Task: estimate the HSE06 result for a H interstitial (Hᵢ) in Mg₂ZnO₃ [Cmc2₁].
Answer: transition level above valence band (+1/-1) 3.89 eV and transition level below conduction band (+1/-1) 0.40 eV

Task: estimate the WC result for Ba₂PdO₄ [Cmmm].
Answer: energy of formation -1.80 eV per atom

Q: What does r2SCAN+rVV10 give for amorphous 58HfO₂–34ZrO₂–8TiO₂ (mol%) (remark: a learned potential made the glass)?
A: The density is 7.551 g/cm³, the Young's modulus is 136.486 GPa, the mean coordination of the cations is 6.280, the mean bond length is 2.095 Å and the formation energy is -3.664 eV/atom.

Task: estimate the GGA-PBEsol result for Pr₂Ni₂O₃N [Fmmm].
Answer: density of states within about 0.4 eV of the Fermi level 1.667 states/eV per atom, spin polarisation near the Fermi level 79.62 % and largest spin moment on one atom 1.696 μB